We ran GGA-PBE on europium telluride (EuTe<sub>2</sub>) (I4/mcm) and found that its magnetic moment is 0.00 μB/formula unit.